Q: What does HSE06 give for triclinic lithium pyrophosphate (Li4P2O7) (P-1)?
A: The computed smallest direct gap is 7.69 eV, the mass density is 2.34 g/cm^3 and the energy above the convex hull of competing phases is -10 meV atom⁻¹.